{"compound": "wurtzite BeO", "system": "mobile holes (h⁺)", "method": "PBEsol on HSE06 bands + SOC", "remark": "Along at least one direction, the mobility isn't converged; The power factor isn't converged with the carriers' mesh of wavevectors", "transport effective mass along the a axis at 300 K [m0]": 2.7, "conductivity effective mass m*σ along c (T = 300 K) [m0]": 1.0}